{"formula": "Li19Ga8C48", "sg": "No. 164", "xc": "r2SCAN+rVV10", "formation energy [eV atom⁻¹]": -0.1}